We ran DFT (r2SCAN) on CsIOF4 (space group Pnma) and found that its band gap pressure coefficient is 10.5 meV/GPa, its computed band gap volume deformation potential is -0.14 eV, its computed volume deformation potential of the minimum direct band gap is -0.14 eV and its bulk modulus is 13.1 GPa.
We ran DFT (r2SCAN) on the Ca-La-Cu-Ag compound CaLaCuAg (space group F-43m) and found that its interband ε2 at 0.5 eV is 58, its interband ε2 at 0.75 eV is 48, its interband ε2 at 1 eV is 21, its interband ε2 at 1.25 eV is 11, its interband ε2 at 1.5 eV is 8.5 and its interband ε2 at 2 eV is 7.5.
We ran DFT-PBEsol on the Co-Pt-Pd-Ni compound Co4PtPd2Ni3 (space group P4mm) and found that its formation enthalpy is 0.06 eV per atom.
When Y2CuInSe4 (space group Cmcm) is calculated with r2SCAN+rVV10, the effective electron mass in the a direction is 0.28 m_0, the electron effective mass along b is 0.79 m_0 and the electron effective mass along c is 6.0 m_0.
When the Sc-Pt-Pd compound ScPtPd2 (space group P4/mmm) (at 10 GPa) is calculated with PET-OMat-S (machine-learned potential), the lowest zone-center optical phonon frequency (negative if imaginary) is 136.7 cm⁻¹.
When half-Heusler ScRhTe (+1.5% biaxial strain in the (001) plane) is calculated with rev-vdW-DF2, the average volume per atom is 21.4 Å³ per atom.
When the Sr-In-Bi compound Sr3In4Bi4 (space group Immm) is calculated with r2SCAN+rVV10, the formation enthalpy is -0.55 eV per atom.
We ran DFT (r2SCAN) on the Mg-Ni compound MgNi (space group Pm-3m) and found that its spin polarization P of the electric current (P < 0 for minority spin) is 48 %, its lowest plasma frequency ωp along any direction is 6.26 eV, its maximum directional plasma frequency ωp,max is 6.26 eV, its ρ0λ is 10.7 10⁻¹⁶ Ω m², its resistivity–mean free path product along the most favorable axis is 10.7 10⁻¹⁶ Ω m² and its ρλ along the worst axis is 10.7 10⁻¹⁶ Ω m².
When tetragonal CrO2(100) grown on orthorhombic BaPd(010) is calculated with r2SCAN+rVV10, the ideal work of separation is 2.78 J/m^2, the minimum distance across the interface d_min is 2.20 Å and the work function difference (CrO2 minus BaPd) is 4.35 eV.
We ran DFT (r2SCAN) on the Hf-Ni-Pt compound Hf4Ni3Pt (space group Pmm2) and found that its interband ε2 at 3 eV is 12 and its interband ε2 at 5 eV is 9.4.
We ran hybrid DFT (HSE06) on Ba4BiTe2I (space group I4/mmm) and found that its computed band gap is 1.11 eV.
When pyrite-type ruthenium ditelluride (temperature: 600, doping: 21) is calculated with DFT (r2SCAN), the peak σS² along the most favorable axis relative to σS² along the least favorable axis at equal n-type doping (600 K) is 1.0, the hole complexity factor at 600 K and p = 10²¹ cm⁻³ is 2.8 and the p-type PF_best/PF_worst at 600 K and the optimal doping for the best axis is 1.0.